Simulation summary

formula, space group, case, method, remark, formation energy E_f [eV]
Mg2PdBi, "P4/mmm, no. 123", "neutral Pd on the Mg site (Pd_{Mg}), pure-element reservoirs, 32-atom supercell", r2SCAN+SOC, doubtful: it includes the strain energy of another functional's geometry, 0.24
UHf2N4, "Cmcm, no. 63", "neutral vacant N site (Va_{N}), N-rich regime", r2SCAN, -, 3.60
Ta4AlC3 MAX phase, -, "neutral vacant Ta site (Va_{Ta}), Wyckoff position 4e at (0, 0, 0.16), Ta-rich limit", r2SCAN, -, 2.78
VCo7, "Fm-3m, no. 225", "neutral vacant Co site (Va_{Co}) (next to 10 Co and 2 V), in the cobalt-rich limit, using a cell of 32 atoms", MACE-MPA-0 (machine-learned potential), -, 1.88